Computed values

| Compound | Space group | Functional | Bc(0 K) [mT] |
|---|---|---|---|
| SnScTh | P6_3/mmc | derived from Eliashberg theory (on r2SCAN's linear response, with PBEsol's spin-orbit correction) | 12 |